DFT results

Calculations on amorphous Si52Na20P16B12 oxide with r2SCAN+rVV10 (remark: a learned potential made the glass) yield a mean Born charge of B of 2.22 e, a mean Born charge of Na of 1.10 e, a mean Born charge of O of -1.55 e, a mean Born charge of P of 3.25 e and a mean Born charge of Si of 3.18 e.

Calculations on amorphous Nb35Ti35Ta30 oxide with r2SCAN+rVV10 (remark: a learned potential made the glass) yield a mean Born charge of Nb of 6.34 e, a mean Born charge of O of -2.58 e, a mean Born charge of Ta of 6.52 e and a mean Born charge of Ti of 5.30 e.

Calculations on Ga–Ge–W–Zn–O glass (10.5 at.% Ga, 10.5 at.% Ge, 7 at.% W, 7 at.% Zn and 64.9 at.% O) with r2SCAN+rVV10 (remark: a learned potential made the glass) yield a mean Born charge of Ga of 3.07 e, a mean Born charge of Ge of 3.49 e, a mean Born charge of O of -1.82 e, a mean Born charge of W of 4.79 e and a mean Born charge of Zn of 2.29 e.

With r2SCAN+rVV10, we obtain for amorphous Ti46Ge33Ta21 oxide (remark: a learned potential made the glass) a mean Born charge of Ge of 3.97 e, a mean Born charge of O of -2.27 e, a mean Born charge of Ta of 5.84 e and a mean Born charge of Ti of 4.85 e.

With r2SCAN+rVV10, we obtain for In–Sn–Si–O glass (17.8 at.% In, 14.2 at.% Sn, 4.4 at.% Si and 63.7 at.% O) (remark: a learned potential made the glass) a mean Born charge of In of 3.33 e, a mean Born charge of O of -2.06 e, a mean Born charge of Si of 3.35 e and a mean Born charge of Sn of 4.04 e.

Calculations on SbSe glass (atomic ratio Sb:Se = 53:47) with r2SCAN+rVV10 (remark: a learned potential made the glass) yield a mean Born charge of Sb of 2.21 e and a mean Born charge of Se of -2.49 e.

With r2SCAN+rVV10, we obtain for Si–B–O–N glass (30.7 at.% Si, 9.2 at.% B, 30.1 at.% O and 30.1 at.% N) (remark: a learned potential made the glass) a mean Born charge of B of 2.09 e, a mean Born charge of N of -2.13 e, a mean Born charge of O of -1.82 e and a mean Born charge of Si of 3.24 e.

With r2SCAN+rVV10, we obtain for La–Hf–Al–O–N glass (23.4 at.% La, 10.4 at.% Hf, 9.5 at.% Al, 29.5 at.% O and 27.2 at.% N) (remark: a learned potential made the glass) a mean Born charge of Al of 2.61 e, a mean Born charge of Hf of 4.22 e, a mean Born charge of La of 4.10 e, a mean Born charge of N of -3.18 e and a mean Born charge of O of -2.65 e.